Ba2PdO4 (Cmmm) / SCAN+rVV10 / unit cell volume (14 atoms): 268.8 Å³
InAlN2 (Pmc2_1) / DFT (PBEsol) / cell volume: 102.1 Å³ / number of formula units Z: 2 / volume per atom: 12.76 Å³
TaNb2O3 (P4/mmm) / DFT (r2SCAN) / unit cell volume: 74.88 Å³ / number of formula units Z: 1
Ba2PSbO6 (Fm-3m) / MACE-MPA-0 (machine-learned potential) / unit cell volume (Z = 4): 553.6 Å³
carbon dioxide (CO2) (P3_121) / DFT (PBEsol) / unit cell volume (9 atoms): 64.54 Å³
Au5SiP (P4/mmm) / PET-OMat-S (machine-learned potential) / volume of the conventional unit cell (7 atoms): 126.7 Å³ / volume per atom: 18.10 Å³
MnPd3Cu4 (Immm) / DFT (PBEsol) / cell volume V (Z = 2): 206.3 Å³
BaSiN2 (I-42d) / SCAN / unit cell volume (Z = 4): 230.0 Å³ / volume per atom: 14.37 Å³
Ti4CoAu (P4/mmm) / DFT (r2SCAN) / volume of the conventional unit cell (6 atoms): 94.08 Å³ / volume per atom: 15.68 Å³
dicesium chromium tetrachloride (Cs2CrCl4) (I4/mmm) / DFT (PBE) / unit cell volume (Z = 2): 459.3 Å³
BiPtS (P213) / DFT (r2SCAN) / unit cell volume: 256.4 Å³ / number of formula units Z: 4
ZrIrSb (Pnma) / r²SCAN+rVV10 / conventional cell volume: 228.2 Å³ / number of formula units Z: 4
Lu4Ni9As5 (R-3m) / DFT (PBE) / unit cell volume (hexagonal axes, 54 atoms): 809.5 Å³
Ni3AuSi6 (R-3m) / DFT (r2SCAN) / volume of the unit cell (hexagonal axes, 30 atoms): 409.8 Å³
vanadium(IV) sulfide (VS2) (P6_3/mmc) / HSE06+D3 / unit cell volume (Z = 2): 97.80 Å³ / volume per atom: 16.30 Å³
Sr5Al9 (R-3m) / DFT (r2SCAN) / unit cell volume (hexagonal axes, Z = 3): 1060 Å³ / volume per atom: 25.23 Å³
As2SiO5 (Cmc2_1) / MACE-MPA-0 (machine-learned potential) (remark: doubtful: it relaxed to a cell whose proportions differ from the given one's by over 8%) / unit cell volume: 493.3 Å³ / number of atoms in the cell: 32
Ru2Co2CuAl3 (P2/m) / SevenNet-0 (machine-learned potential) / conventional cell volume (Z = 1): 102.0 Å³
AgIn (P6_3/mmc) / rSCAN / unit cell volume: 91.19 Å³ / number of formula units Z: 2 / volume per atom: 22.80 Å³
omega-phase titanium / MS2 / volume of the unit cell: 50.89 Å³ / number of atoms in the cell: 3 / volume per atom: 16.96 Å³
CaLa2H8 (Immm) / DFT (r2SCAN) / unit cell volume (22 atoms): 255.0 Å³ / volume per atom: 11.59 Å³
KSrIrH6 (F-43m) / DFT (r2SCAN) / unit cell volume (Z = 4): 463.7 Å³
Sn3Si5 (R3m) / HSEsol / unit-cell volume (hexagonal axes): 594.3 Å³ / number of formula units Z: 3 / volume per atom: 24.76 Å³
NaScIrH6 (F-43m) / DFT (r2SCAN) / conventional cell volume: 319.7 Å³ / number of formula units Z: 4 / volume per atom: 8.880 Å³